Computed values

* pseudowollastonite-type SrSiO₃, face: (0 0 1): a learned potential, on slabs that it relaxed and DFT didn't weighted surface energy ⟨γ⟩ from the Wulff construction (slabs optimised with an ML potential, not with DFT) 0.95 J/m^2, area fraction of the dominant facet family in the Wulff shape (MLIP-relaxed slabs, no DFT relaxation) 25 %, Wulff shape flatness (MLIP-relaxed slabs, no DFT relaxation) 1.089, Wulff shape elongation (MLIP-relaxed slabs, no DFT relaxation) 1.36, sphericity of the equilibrium crystal shape from slabs relaxed with a machine-learning potential rather than DFT 0.91, Wulff area fraction of {001} from slabs relaxed with a machine-learned potential and not with DFT 4 %
* Hf₃SnO₈ [P1̄, No. 2]: a learned potential, on slabs that it relaxed and DFT didn't weighted surface energy ⟨γ⟩ from the Wulff construction (slabs optimised with an ML potential, not with DFT) 1.57 J/m^2, area fraction of the dominant facet family in the Wulff shape (MLIP-relaxed slabs, no DFT relaxation) 21 %, Wulff shape flatness (MLIP-relaxed slabs, no DFT relaxation) 1.12, Wulff shape elongation (MLIP-relaxed slabs, no DFT relaxation) 1.011, sphericity of the equilibrium crystal shape from slabs relaxed with a machine-learning potential rather than DFT 0.91